First-principles data

With r2SCAN, we obtain for monoclinic La-Rh-Pd compound La7Rh4Pd [Cm, monoclinic] a states at the Fermi level of 0.70 per eV per atom.
Calculations on cubic europium technetium oxide Eu2Tc2O7 [Fd-3m, cubic] with r2SCAN yield a states at the Fermi level of 0.79 per eV per atom.
Calculations on B2 YbZn [Pm-3m, cubic] with r2SCAN yield a states at the Fermi level of 0.87 per eV per atom.
Calculations on Sc4SnCSb [Cmcm] with r2SCAN yield a states at the Fermi level of 0.71 per eV per atom.
With r2SCAN, we obtain for tetragonal Sr-La-Mg-Ni compound SrLaMg2Ni [P4/mmm, tetragonal] a states at the Fermi level of 0.48 per eV per atom.
With r2SCAN, we obtain for orthorhombic tantalum niobium phosphide TaNbP [Pnma, orthorhombic] a states at the Fermi level of 0.50 per eV per atom.
With r2SCAN, we obtain for orthorhombic nickel aluminum silicide Ni8AlSi2 [Immm, orthorhombic] a states at the Fermi level of 0.46 per eV per atom.
Calculations on rhombohedral Pd-Al compound PdAl [R-3, rhombohedral] with r2SCAN yield a states at the Fermi level of 0.21 per eV per atom.
With r2SCAN, we obtain for Cu3Ti8S16 [C2/m] a states at the Fermi level of 0.42 per eV per atom.
Calculations on hexagonal Ni6Ge2As [P-62m, hexagonal] with r2SCAN yield a states at the Fermi level of 0.22 per eV per atom.
Calculations on K2Be2F7 [C2/m] with r2SCAN yield a states at the Fermi level of 0.13 per eV per atom.
Calculations on orthorhombic calcium copper phosphide CaCu2P4 [Fddd, orthorhombic] with r2SCAN yield a states at the Fermi level of 0.13 per eV per atom.
With r2SCAN, we obtain for rhombohedral Sc2AsSe [R-3m, rhombohedral] a states at the Fermi level of 0.42 per eV per atom.
Calculations on tetragonal barium scandium oxide Ba4Sc3O10 [I4/mmm, tetragonal] with r2SCAN yield a states at the Fermi level of 0.64 per eV per atom.
Calculations on Ti2Ru5AlB2 [P4/mbm] with r2SCAN yield a states at the Fermi level of 0.54 per eV per atom.
With r2SCAN, we obtain for orthorhombic Ba-Au-In compound BaAu3In3 [Pmmn, orthorhombic] a states at the Fermi level of 0.38 per eV per atom.